Computed values

| formula | symmetry | functional | calculated energy difference ΔE_g between the smallest direct and fundamental band gaps using the optimally tuned (OT) hybrid [eV] | tuned percentage of short-range HF exchange [%] | second central moment of the Wannier function used in the tuning procedure [Å²] |
|---|---|---|---|---|---|
| MgB9N | R-3m | an optimally tuned hybrid (PBE-based) | 0.06 | 22.9 | 2.94 |